Ni3OF5 (Pm) by r2SCAN+U => hull distance 70 meV/atom, crystallographic density Dx 4.81 g/cm^3
AlCuRhHf (F4̄3m), (110)-oriented surface, slab thickness = 8.8 Å by optPBE-vdW => D(E) averaged from about 0.2 eV below to about 0.2 eV above EF 0.575 states/eV per atom
Al₂Mg₂CaN₄ (Cm) by HSE06 => theoretical Eg (direct) 3.52 eV, crystallographic density Dx 3.08 g/cm^3, decomposition energy ΔEd (compound minus competing phases) 7 meV/atom
LuLi₃Br₆ (C2) by r2SCAN+rVV10 => hull distance 1 meV/atom, cohesive energy (E_coh) 3.70 eV atom⁻¹, crystallographic density Dx 4.47 g/cm^3